Computed values

We ran rev-vdW-DF2 on lacunar spinel AlV4S8 in F-43m, #216 and found that its enthalpy of formation is -1.09 eV per atom.